* Sb4Te3 in No. 166, Be on the Sb site (6-fold site), site fraction 1/16: r²SCAN (remark: doubtful) c 43.56 Å
* TiZr3Sr4O12 in No. 2, N on the O site, 2i, frac. coords. 0.24 0.73 0.53, growth conditions minimizing the defect's E_form: r2SCAN with HSE06 band edges defect formation energy at the valence band maximum (q = +3) -3.39 eV, defect formation energy at the valence band maximum (q = +2) -1.60 eV, defect formation energy at the valence band maximum (q = 0) 2.19 eV, defect formation energy at the valence band maximum (q = -1) 4.01 eV